Simulation summary

CdAg₂GeTe₂Se₂ (C2, No. 5), Mn(Ge), in the growth that favours it most; r2SCAN+rVV10 with HSE06 band edges (remark: further charges may be stable); formation energy with Fermi level at valence band top (charge -1) 1.47 eV; formation energy with Fermi level at valence band top (charge -2) 2.38 eV
Fe13O14 (R-3); r2SCAN+U; formation energy -1.5 eV per atom
Ga₂CoMn (I4/mmm, No. 139); r2SCAN; electrons per atom (filled shells, Ga 4p) 2.5; band centre from the Fermi level (filled shells, Ga 4p) -4.27 eV
Eu₄Ge₃Si (Pmm2, No. 25); r2SCAN; formation energy -0.8 eV per atom